DFT results

Cd2P2O7 in C2/m, No. 12 | GGA-PBE | cell volume V: 286.1 Å³ | number of formula units Z: 2
LaNi9Si2 in I41/amd, No. 141 | r²SCAN | cell volume V: 590.4 Å³ | number of formula units Z: 4 | volume per atom: 12.30 Å³
CaBi2O4 in C2/m, No. 12 | r²SCAN | cell volume V: 242.5 Å³ | number of atoms in the cell: 14
GaAlPAs in Pmm2, No. 25 | LDA | cell volume V: 84.29 Å³ | number of formula units Z: 1 | volume per atom: 21.07 Å³
Tl2SeI4 in I4/mmm, No. 139 | PET-OMAD-S (machine-learned potential) | cell volume V: 539.5 Å³ | number of atoms in the cell: 14
Er6PtI10 in P-1, No. 2 | r2SCAN+rVV10 | cell volume V (Z = 1): 613.9 Å³ | volume per atom: 36.11 Å³
Pd5AgSb in P4/mmm, No. 123 | r²SCAN | cell volume V (7 atoms): 119.1 Å³
ZnSe in Fm-3m, No. 225 | GGA-PBE | cell volume V (8 atoms): 154.7 Å³
Ge2Sn3 in R3m | GGA-PBEsol | cell volume V (hexagonal axes): 896.6 Å³ | number of formula units Z: 6
MgZnS2 in R3m, No. 160 | PET-OMAD-S (machine-learned potential) | cell volume V (hexagonal axes, 12 atoms): 250.1 Å³
La2PdPtPAsO2 in Pmm2 | r²SCAN | cell volume V (8 atoms): 146.7 Å³ | volume per atom: 18.34 Å³
MgBr2 in P-3m1, No. 164 | revPBE+D3 | cell volume V: 77.67 Å³ | number of atoms in the cell: 3
CeSiO4 in I41/amd, No. 141 | GGA-PBE | cell volume V (Z = 4): 312.4 Å³
Ta4Fe2B in Fd-3m | GGA-PBE | cell volume V (Z = 16): 1636 Å³
Zn4PTe2Br in Pmm2, No. 25 | GGA-PBEsol | cell volume V (Z = 1): 209.6 Å³
zinc-blende GaN in F-43m | GFN1-xTB (tight binding) | cell volume V: 103.3 Å³ | number of formula units Z: 4
ZrTi2Zn2Sn2 in Fmmm, No. 69 | PET-MAD-S 1.6 (machine-learned potential) | cell volume V (Z = 4): 514.3 Å³ | volume per atom: 18.37 Å³
RuReCl6 in P-31m, No. 162 | r2SCAN+rVV10 | cell volume V: 186.3 Å³ | number of atoms in the cell: 8 | volume per atom: 23.29 Å³
RuVO4 in Cmmm, No. 65 | GGA-PBEsol | cell volume V: 120.0 Å³ | number of atoms in the cell: 12
BaMnNi3ZnGaGeAs in P4/nmm, No. 129 | r²SCAN | cell volume V (Z = 2): 310.9 Å³ | volume per atom: 17.27 Å³
PrZn2 in Imma, No. 74 | r²SCAN | cell volume V (Z = 4): 258.1 Å³
B2Te2O9 in Pnnn | HSE | cell volume V: 370.2 Å³ | number of formula units Z: 2
AgCu9 in P4/m, No. 83 | GGA-PBEsol | cell volume V (Z = 1): 118.8 Å³
SiGe2 in P-6m2, No. 187 | PET-MAD-S 1.6 (machine-learned potential) | cell volume V: 262.5 Å³ | number of atoms in the cell: 12
Ga2Al2AsP2Sb in Cmm2 | GFN1-xTB (tight binding) | cell volume V (16 atoms): 371.0 Å³
LaVO2N in P212121, No. 19 | GGA-PBEsol | cell volume V (Z = 4): 227.8 Å³
VWO5 in I4mm, No. 107 | GGA-PBEsol | cell volume V (14 atoms): 231.0 Å³ | volume per atom: 16.50 Å³
Y4Hf2AsP5 in C2/m, No. 12 | BEEF-vdW | cell volume V: 508.1 Å³ | number of formula units Z: 2 | volume per atom: 21.17 Å³
Ba3Lu2TcO9 in P-3m1, No. 164 | r²SCAN | cell volume V: 222.3 Å³ | number of formula units Z: 1
Nb2SeS2 in P21/m, No. 11 | r2SCAN+rVV10 | cell volume V: 185.5 Å³ | number of formula units Z: 2 | volume per atom: 18.55 Å³
Hf2N2S in P63/mmc, No. 194 | GGA-PBE | cell volume V: 142.9 Å³ | number of formula units Z: 2 | volume per atom: 14.29 Å³
MgIn2Se4 in R-3m, No. 166 | rev-vdW-DF2 | cell volume V (hexagonal axes): 580.2 Å³ | number of formula units Z: 3 | volume per atom: 27.63 Å³